Simulation summary

Formula	Space group	System	Method	Remark	Result
Ti2TlC	P63/mmc	holes	HSE06 + spin-orbit coupling	-	Seebeck coefficient at 900 K (doping 1e+18 per cm³) 24 μV/K; Seebeck coefficient at 900 K (doping 1e+19 per cm³) 24 μV/K; Seebeck coefficient at 900 K (doping 1e+20 per cm³) 24 μV/K; Seebeck coefficient at 900 K (doping 1e+21 per cm³) 23 μV/K
TlTaH$_2$Cl$_8$	P-1	-	r2SCAN+rVV10	-	volume 25.1 Å³/atom
BaMo(PO$_4$)$_2$	P-3	-	r2SCAN+U	-	hole mass (in the ab plane) 3.1 m_e; hole mass (along c) 24 m_e
C2/m Al2O3(100) on monolayer WSe2	-	-	r2SCAN+rVV10	this method missed its lab check	static permittivity of the film along the normal 8.13